Computed values

* UOIBr in Pc: r2SCAN+rVV10 net moment per formula unit 2.0 μB
* AgNi$_2$La$_2$ in Cmmm: r²SCAN magnetic moment 0.00 μB/formula unit
* NaCuMnO2 in Pnma: PBE+U total magnetic moment 0.00 μB/formula unit
* RhBa$_2$NaO$_6$ in Fm$\bar{3}$m: GGA-PBEsol total magnetic moment per formula unit 0.00 μB
* IrBa$_3$NaO$_6$ in R$\bar{3}$c: r²SCAN total spin moment 0.00 μB per formula unit
* Ni$_2$NaS$_2$ in I4/mmm: r²SCAN net moment per formula unit 0.00 μB
* FeAgK$_2$Br$_6$ in P2$_1$/c: r2SCAN+rVV10 magnetic moment 0.00 μB/formula unit
* HfClF$_3$ in C2/m: HSE net moment 0.00 μB per formula unit
* In$_5$PtY in P4/mmm: r²SCAN net moment per formula unit 0.00 μB
* Mo$_2$Al$_2$Fe$_2$O$_{13}$ in P312: r²SCAN (remark: the magnetic order is undecided) total spin moment per formula unit 0.00 μB
* chalcopyrite BeSiAs2 in I-42d: r²SCAN net moment 0.00 μB/formula unit
* Fe$_4$NbY in F$\bar{4}$3m: GGA-PBEsol net magnetic moment 5.85 μB per formula unit
* Ca$_3$LiN in Pm$\bar{3}$m: r²SCAN total spin moment per formula unit 0.00 μB
* CsCl-type CoSi: WC net magnetic moment per formula unit 0.52 μB
* RhAlSi in Pnma: r²SCAN magnetic moment 0.00 μB/formula unit
* Hf3Ti in P63/mmc: r²SCAN total magnetic moment per formula unit 0.00 μB
* CuCr2O5 in C2/c: r2SCAN+U total spin moment 3.00 μB per formula unit
* MnSn2 in I4/mcm: GGA-PBE magnetic moment 0.00 μB per formula unit
* Pd$_9$FeMn$_2$ in P$\bar{3}$m1: HSE (remark: another spin order may be lower) net moment per formula unit 14.59 μB
* ZnCu$_2$Lu$_3$N in Fd$\bar{3}$m: r²SCAN magnetic moment 0.00 μB/formula unit
* Fe$_9$Ti$_2$Hf in R$\bar{3}$m: r²SCAN total spin moment 17.63 μB per formula unit
* TiTa4N5 in P63/mmc: r²SCAN (remark: the magnetic order is undecided) magnetic moment per formula unit 0.87 μB
* MgVIr4Ga2 in P4/mmm: r²SCAN (remark: another spin order may be lower) magnetic moment 1.12 μB per formula unit
* CuTi$_5$Sb$_2$ in I4/mcm: r2SCAN+rVV10 magnetic moment per formula unit 0.00 μB